First-principles data

(NH₄)₂S (Fm-3m)
functional: r²SCAN+rVV10
NN N–H separation: 1.05 Å
NN H–S separation: 2.20 Å

AgGaAl₂ (C2/c)
functional: r²SCAN
NN Ag–Al separation: 2.76 Å
NN Ga–Al separation: 2.77 Å

MgMnZrS4 (Imma)
functional: r²SCAN
NN Mg–S separation: 2.42 Å
NN Mn–S separation: 2.55 Å
NN Zr–S separation: 2.56 Å

SrYAuTe₃ (Cmcm)
functional: r²SCAN+rVV10
NN Au–Te separation: 2.75 Å
NN Y–Te separation: 3.10 Å
NN Sr–Te separation: 3.37 Å